Within HSE06, rhombohedral Na2MnSn3O8 [R3m, No. 160] is found to have an elastic modulus E at the HSE06 level of 85 GPa, a shear modulus of elasticity of 32 GPa, an incompressibility of 75 GPa and a longitudinal acoustic velocity of 4.912 km/s.